Computed values

At the mBEEF level, Co2 Cu1 Pd2 (space group I4mm, tetragonal) shows a net magnetic moment of 0.82 μB per atom. According to PBEsol+SOC, Co5 Si3 U1 (space group P4/mmm, tetragonal) (under biaxial strain of +1.5% in the (001) plane) has a net magnetic moment of 0.58 μB per atom. At the DFT-r2SCAN level, Ge2 O6 Ti1 (space group C2/c, monoclinic) shows a net magnetic moment of 0.00 μB per atom. According to DFT-r2SCAN, Os3 Si1 U2 (space group P6₃/mmc, hexagonal) (remark: the magnetic order is undecided) has a net magnetic moment of 0.44 μB per atom. At the r2SCAN+rVV10 level, Co3 Pd1 Pt1 (space group R3m, rhombohedral) (spin-polarized, FM) shows a net magnetic moment of 1.26 μB per atom. At the DFT-r2SCAN level, Ga1 Sc1 Zr2 (space group P4/mmm, tetragonal) shows a net magnetic moment of 0.00 μB per atom. According to HISS, Hf2 Mn1 S3 Se3 (space group Cm, monoclinic) has a net magnetic moment of 0.33 μB per atom. According to DFT-r2SCAN, Mg2 Sc1 Si2 (space group P4/mmm, tetragonal) has a net magnetic moment of 0.00 μB per atom. According to r2SCAN+U+rVV10, CrSi4O11 (space group P21) has a net magnetic moment of 0.00 μB per atom. According to DFT-PBEsol, VRh2Ga (space group I4/mmm) has a net magnetic moment of 0.06 μB per atom. According to PBEsol0, Ac1 Cu1 O6 Te1 (space group P312, trigonal) (+3.6% shear deformation between [112̄0] and [0001]) has a net magnetic moment of 0.22 μB per atom. At the DFT-r2SCAN level, Eu1 Sn2 (space group P3̄m1, trigonal) (remark: doubtful: it relaxed to a cell whose proportions differ from the given one's by over 8%) shows a net magnetic moment of 2.34 μB per atom.